Ba4 F2 O3 (C2/m) by r²SCAN -> average self-force constant of Ba 98 N/m, average self-force constant of O 66 N/m, average self-force constant of F 50 N/m